Simulation summary

When LaTaNi2Si2 [P63/mmc] is calculated with DFT (r2SCAN), the bulk modulus is 138 GPa. When MgFeGe2O6 [C2/c] (calculated at 600 K) is calculated with r2SCAN+U, the lattice thermal conductivity within one 100 nm grain (a) is 3.5 W/(m K), the lattice thermal conductivity within one 100 nm grain (b) is 3.1 W/(m K) and the lattice thermal conductivity within one 100 nm grain (c) is 4.7 W/(m K). We ran hybrid DFT (HSE06) on layered perovskite rubidium lanthanum tantalate and found that its volume is 15.4 Å³/atom. We ran DFT (r2SCAN) on crystalline Ta3WN4 deposited on amorphous ZrO2, interfacial oxygen 7 nm⁻² (remark: a learned potential made the glass) and found that its work function of the parted electrode is 7.095 eV.